First-principles data

formula; symmetry; case; theory; E_vac − EF [eV]
palladium silver fluoride PdAgF4; C2/m; (100)-oriented surface, thickness t = 3.6 Å; SOGGA; 6.2
molybdenum boride MoB3; R-3m; (01-12)-oriented surface; DFT-r2SCAN; 5.4
Ti3Mn3SiAs2; P-62m; (11-21)-oriented surface, MnSi termination above Ti; DFT-r2SCAN; 4.2
EuCuIn4 intermetallic; Cmcm; (010)-oriented surface, 2 In termination above In; DFT-r2SCAN; 4.1